First-principles data

Compound & Space group & Theory & Result \\
\hline
C15 Ru$_2$La & - & DFT (PBEsol) & conventional cell volume (Z = 8) 438.8 Å³ \\
SnPdLu & P$\bar{6}$2m & DFT (r2SCAN) & unit cell volume 187.1 Å³; number of formula units Z 3; volume per atom 20.79 Å³ \\